Rb2Ba2UO6 (C2/m, no. 12); r²SCAN; electron density of states mass 29 m_e; effective density of conduction states at 300 K 4e+21 per cm³; distance to the next conduction band 0.69 eV; hole mass 3.4 m_e; hole density of states mass 4.1 m_e; effective density of valence states at 300 K 2.1e+20 per cm³
CsSeO2F (P21/m, no. 11); r2SCAN+rVV10; electron density of states mass 4.0 m_e; effective density of conduction states at 300 K 2e+20 per cm³; distance to the next conduction band 0.08 eV; hole mass 4.7 m_e; hole density of states mass 4.5 m_e; effective density of valence states at 300 K 2.4e+20 per cm³